Computed values

At the rev-vdW-DF2 level, Cd₇HgO₈ (Cmmm) shows a unit cell volume of 432.4 Å³ and a number of formula units Z of 2. According to PBE+U, GdAu₉Si₂ (I4₁/amd) has a cell volume V (Z = 4) of 909.1 Å³.